At the r2SCAN+SOC level, electrons in CdIn4P4Se [R3m] shows a Seebeck coefficient (1e+18 cm⁻³ doping, 300 K) of -183 uV/K and a Seebeck coefficient (1e+19 cm⁻³ doping, 300 K) of -59 uV/K.